With DFT (r2SCAN), we obtain for Ca$_2$HfTiAs$_4$ (P2/m, No. 10) an elastic constant (C46) of 20.9 GPa.

Calculations on Sr on Ag's site in AgCdInS3 (Cm) with r2SCAN+rVV10 with HSE06 band edges yield a transition level above valence band (+1/0) of 1.23 eV and a transition level below conduction band (+1/0) of 0.02 eV.

Calculations on p-type carriers in Li$_2$CeP$_2$ (P-3m1, No. 164) with r2SCAN+SOC (remark: The undoped crystal's own electrons and holes change the coefficient by 10 μV/K or more up to 10¹⁸ per cm³ at 600 K and up to 10¹⁹ at 900 K, and the second set's often at heavier doping and lower temperature too. Those values hang on the gap, and on giving electrons and holes the same relaxation time. r2SCAN usually makes a gap too narrow. HSE06 gives these bands a gap of 1.36 eV) yield a Seebeck coefficient at 900 K (doping 1e+18 per cm³) of 561 μV/K, a Seebeck coefficient at 900 K (doping 1e+19 per cm³) of 556 μV/K, a Seebeck coefficient at 900 K (doping 1e+20 per cm³) of 469 μV/K and a Seebeck coefficient at 900 K (doping 1e+21 per cm³) of 279 μV/K.

With LAK, we obtain for Al$_6$P$_5$As (C222, No. 21) (uniaxial [010] strain of +1.6%) a theoretical band gap of 2.2 eV.

With DFT (PBEsol), we obtain for SrMg$_2$NSb (P4/mmm, No. 123) an elastic Debye temperature of 399.3 K.

With DFT (r2SCAN), we obtain for WPt$_8$Zn$_2$ (C2/m, No. 12) a colour CIELAB (L*) of 84, a colour CIELAB (a*) of -1, a colour CIELAB (b*) of 1 and a colour CIELAB (C*) of 1.

With r2SCAN+rVV10, we obtain for CeBrCl$_3$ (C2/m, No. 12) a hole mass (at 9° from c) of 0.64 m_e, a hole mass (at 9° from the normal to the bc plane) of 2.3 m_e and a hole mass (along b) of 2.5 m_e.

With DFT (r2SCAN), we obtain for BaGa$_2$Sn$_4$ (Cmmm, No. 65) a formation energy of -0.2 eV/atom.

Calculations on Cs2NaAsCl6 (Fm-3m) with MACE-MPA-0 (machine-learned potential) yield a highest zone-centre vibration of the computed cell of 254.3 cm⁻¹.

With r2SCAN+U, we obtain for CaNiCoF$_6$ (P4$_2$nm, No. 102) a mean on site force constant (Ca) of 175 N/m, a mean on site force constant (Ni) of 217 N/m, a mean on site force constant (Co) of 193 N/m and a mean on site force constant (F) of 108 N/m.

Calculations on VPt3 (P63/mmc) (no spin) with PBEsol+SOC yield a density of states within about 0.2 eV of the Fermi level of 1.123 states/eV per atom.

Calculations on Zn$_5$In$_2$S$_8$ (C2, No. 5) with DFT (r2SCAN) yield an electronic permittivity by r2SCAN of 5.56.

Calculations on ullmannite-type PdSbS with DFT (r2SCAN) yield a formation energy of -0.4 eV/atom.

With r2SCAN+SOC, we obtain for n-type conduction in BaAl$_2$GeS$_6$ (P1, No. 1) a Seebeck coefficient at 900 K (doping 1e+18 per cm³) of -763 μV/K, a Seebeck coefficient at 900 K (doping 1e+19 per cm³) of -565 μV/K, a Seebeck coefficient at 900 K (doping 1e+20 per cm³) of -367 μV/K and a Seebeck coefficient at 900 K (doping 1e+21 per cm³) of -172 μV/K.

Calculations on Sr2PtCoSi2 (P-4m2) with DFT-LDA yield a volume of 22 Å³/atom.

With DFT (r2SCAN), we obtain for a (100)-oriented MgTiN$_2$ surface (I4$_1$/amd, No. 141) (terminated by MgTiN$_2$ over MgTiN$_2$) a tensile surface stress averaged over directions of 2.9 N/m.